Simulation summary

When V₂RhPt (P4/mmm) is calculated with r²SCAN, the calculated energy band gap is 0.0 eV.
We ran r²SCAN on LuNiAl (P-62m) and found that its calculated energy band gap is 0.0 eV. Experimentally, it has a band gap of 0 eV (a metal, no gap).
When 3R-CuInO₂ is calculated with HSE06, the calculated energy band gap is 1.7 eV.
When a random solid solution of Sn₀.₁₂₅V₀.₈₇₅O₂ (Pmma) is calculated with HSE06 (remark: The cell didn't keep the structure that is given, since the atoms of one kind of site moved 0.20 Å together, so its values are those of a distorted form), the calculated energy band gap is 2.0 eV.